DFT results

compound  space group  functional  result
HfTi2Ni2  P4/mbm  r2SCAN  energy above hull 88 meV/atom; cohesive energy 5.29 eV/atom; states at Fermi level 0.94 per eV per atom; unenhanced Sommerfeld coefficient 11.10 mJ/(mol K²); density 8.59 g/cm³; formation energy with spin-orbit coupling -0.284 eV/atom
Ag₆AuSn  Pmm2  r2SCAN  energy above hull 20 meV/atom; cohesive energy 3.00 eV/atom; states at Fermi level 0.27 per eV per atom; unenhanced Sommerfeld coefficient 5.04 mJ/(mol K²); density 11.09 g/cm³; formation energy with spin-orbit coupling -0.013 eV/atom
Mg₅NiAg  P4/mmm  r2SCAN  energy above hull 84 meV/atom; cohesive energy 2.34 eV/atom; states at Fermi level 0.42 per eV per atom; unenhanced Sommerfeld coefficient 6.93 mJ/(mol K²); density 3.55 g/cm³
FeRu₅  Amm2  r2SCAN  energy above hull 52 meV/atom; cohesive energy 5.97 eV/atom; states at Fermi level 0.74 per eV per atom; unenhanced Sommerfeld coefficient 10.44 mJ/(mol K²); density 11.71 g/cm³
Cr3Rh13  Amm2  r2SCAN  energy above hull 23 meV/atom; cohesive energy 5.17 eV/atom; states at Fermi level 0.94 per eV per atom; unenhanced Sommerfeld coefficient 35.5 mJ/(mol K²); density 11.38 g/cm³
Y₅Mg₁₃Cu₅  Cmcm  r2SCAN  energy above hull 0.0 meV/atom; cohesive energy 2.87 eV/atom; states at Fermi level 0.54 per eV per atom; unenhanced Sommerfeld coefficient 29.4 mJ/(mol K²); density 3.57 g/cm³
CaNiIrSi₂  I4̄m2  r2SCAN  energy above hull 21 meV/atom; cohesive energy 5.46 eV/atom; states at Fermi level 0.41 per eV per atom; unenhanced Sommerfeld coefficient 4.85 mJ/(mol K²); density 7.23 g/cm³; formation energy with spin-orbit coupling -0.809 eV/atom
LaCeY₂N₄  P2/m  r2SCAN  energy above hull 38 meV/atom; cohesive energy 6.16 eV/atom; states at Fermi level 0.40 per eV per atom; unenhanced Sommerfeld coefficient 7.52 mJ/(mol K²); density 6.63 g/cm³